Calculated properties

According to r2SCAN meta-GGA, CuN$_{4}$Sc$_{4}$ (I4/mmm) has a conventional cell volume (Z = 2) of 210.6 Å³.
According to DFT-LDA, Ba2NH (R-3m) has a conventional cell volume (hexagonal axes, Z = 3) of 266.9 Å³.
According to DFT (PBEsol), In$_{5}$Lu$_{4}$Sc (P4/mmm) has a conventional cell volume of 234.0 Å³, a number of atoms in the cell of 10 and a volume per atom of 23.40 Å³.
At the r2SCAN meta-GGA level, CSiThW$_{2}$ (Cmcm) shows a conventional cell volume (20 atoms) of 337.6 Å³.
At the DFT (PBE) level, Al$_{4}$Co (R-3m) shows a conventional cell volume (hexagonal axes, Z = 3) of 222.1 Å³ and a volume per atom of 14.80 Å³.
According to PBE+U, TmMn3Fe4O12 (Immm) has a conventional cell volume of 423.2 Å³ and a number of formula units Z of 2.
At the r²SCAN+rVV10 level, ClGaGe (Cmcm) shows a conventional cell volume of 289.3 Å³, a number of atoms in the cell of 12 and a volume per atom of 24.11 Å³.
At the MACE-MPA-0+D3(BJ) (machine-learned potential) level, thortveitite (Sc2Si2O7) (C2/m) shows a conventional cell volume of 256.5 Å³ and a number of formula units Z of 2.